DFT results

Al6Se3S2 [R-3m, #166] was studied in PET-OMat-S (machine-learned potential), where its ΔEf equals -0.41 eV per atom.
Within DFT (r2SCAN), Fe2Ga [P6_3/mmc, #194] is found to have a real part of the dielectric function at 633 nm of -1.3 and an imaginary part of the dielectric function at 633 nm of 16.
Within AM05, SrNbO3 [R-3c, #167] is found to have an electronic DOS in a window of about ±0.2 eV centered on the Fermi energy of 0.263 states/eV per atom.
Within r2SCAN shifted to the HSE06 gap, Bi4Nb2O11 [P-1, #2] is found to have a refractive index at 589 nm at 41° to the c axis of 2.42, a real part of the refractive index at 589 nm with the electric field 28° off the b axis of 2.46 and a n(589 nm) at 49° from the a axis of 2.48.
TiZrCrMo3 [R3m, #160] was studied in hybrid DFT (HSE06), where its bulk modulus equals 209 GPa.
Zr2WRh [P4/mmm, #123] was studied in DFT (r2SCAN), where its electrical resistivity at 300 K equals 20.2 μΩ-cm.
ScPdSn [P-62m, #189] was studied in DFT (r2SCAN), where its average atomic basin volume of scandium from Bader analysis equals 12.2 Å³, its average atomic basin volume of palladium from Bader analysis equals 22.2 Å³ and its average atomic basin volume of tin from Bader analysis equals 25.1 Å³.
La2AuAl6Ge4 [R-3m, #166] was studied in DFT (r2SCAN), where its mean Bader charge on lanthanum atoms equals 1.47 e, its mean Bader charge on gold atoms equals -4.04 e, its mean Bader charge on aluminum atoms equals 1.77 e and its mean Bader charge on germanium atoms equals -2.37 e.
Within DFT (r2SCAN), GdSi2 on top of β-Ga2O3(100) is found to have an interfacial energy γ of -5.54 J/m².
Within DFT (r2SCAN), Y5Sc2 [C2/c, #15] is found to have a closest Y–Sc contact distance of 3.41 angstrom.
Within r2SCAN with HSE06 band edges, Ni3Si on top of Si(100), with Y segregation (remark: this method failed its lab check) is found to have an n-type Schottky barrier height of 0.25 eV and a p-type Schottky barrier height of 0.87 eV.
Within r2SCAN+rVV10, Li2BaGeSe3S [Cm, #8] is found to have a hole mass mh at 12 degrees from [101] of 0.68 m0, a b-axis hole effective mass of 0.71 m0 and a hole mass mh at 7 degrees from [10−1] of 1.7 m0.
hexagonal FeGe [P6/mmm, #191] was studied in PBEsol+DMFT at 600 K with a fixed double counting, where its percentage of magnetic-ion-derived states at the poorer edge of the DMFT gap Eg, reported as 0 if Eg is zero or set by a wide band equals 0.00 % and its DMFT lasting moment m averaged over the Fe sites equals 1.19 Bohr magnetons.
Within DFT (r2SCAN), Li2CuP2O7 [C2/c, #15] is found to have a root-mean-square displacement of Li along one axis at 298 K of 0.115 angstrom, a root-mean-square displacement of Cu along one axis at 298 K of 0.101 angstrom, a root-mean-square displacement of P along one axis at 298 K of 0.083 angstrom and a root-mean-square displacement of O along one axis at 298 K of 0.112 angstrom.
YTiNbIr2 [I-4m2, #119] was studied in DFT (r2SCAN), where its electronic DOS in a window of about ±0.2 eV centered on the Fermi energy equals 0.649 states/eV per atom.
Cu4PdO8 [F-43m, #216] was studied in DFT (PBEsol), where its calculated energy band gap equals 0.00 eV.
Within DFT (r2SCAN), Na2PdP2O7 [C2/c, #15] (temp. 300 K) is found to have a frequency at 50% cumulative lattice thermal conductivity of 45 cm^-1 and a frequency at 90% cumulative lattice thermal conductivity of 191 cm^-1.
Within Boltzmann equation in r2SCAN, Ba2Se7O16 [P1, #1] (temperature: 300) is found to have a mean relative phonon linewidth at 300 K (BTE, r2SCAN) of 10.18 %.
Fr2HgTe2 [C2/m] was studied in r2SCAN+rVV10 shifted to the HSE06 gap, where its refractive index in the long-wavelength limit equals 2.25, its high-frequency dielectric constant equals 5.04, its index of refraction at 589 nm equals 2.47, its birefringence in the long-wavelength limit equals 0.548, its Δn at 589 nm equals 0.745 and its threshold energy for direct absorption of 1 per micrometer equals 2.56 eV.
Within hybrid DFT (HSE06), Au3Se5 [P1, #1] is found to have a calculated minimum direct energy gap of 0.70 eV, a calculated Eg (with SOC) of 0.28 eV and a calculated smallest direct gap including spin–orbit coupling (SOC) of 0.64 eV.
Ta2Nb2C3 [C2/m, #12] was studied in DFT (r2SCAN), where its average atomic basin volume of tantalum from Bader analysis equals 14.3 Å³, its average atomic basin volume of niobium from Bader analysis equals 12.3 Å³ and its average atomic basin volume of carbon from Bader analysis equals 11.3 Å³.
Within DFT (r2SCAN), CoIr3 [P6_3/mmc, #194] is found to have a real part of the dielectric function at 633 nm of -11 and an imaginary part of the dielectric function at 633 nm of 41.
Mg2Pt3Zn [P-3m1] was studied in DFT (r2SCAN), where its volume-normalised absorption cross-section of a small spherical particle in water over 400–700 nm equals 21 μm²/μm³ and its volume-normalised absorption cross-section of a small spherical particle in water over 700–1350 nm equals 4.4 μm²/μm³.
Within DFT (r2SCAN), Ca2Ni3ZnGe4 [P-4m2] is found to have a Fermi-level DOS projected onto Ca 3d orbitals (per eV per Ca atom) of 0.31, a Fermi-level DOS projected onto Ni 3d orbitals (per eV per Ni atom) of 0.52, a Fermi-level DOS projected onto Zn 3d orbitals (per eV per Zn atom) of 0.019, a Fermi-level DOS projected onto Ge 4s orbitals (per eV per Ge atom) of 0.030 and a Fermi-level DOS projected onto Ge 4p orbitals (per eV per Ge atom) of 0.41.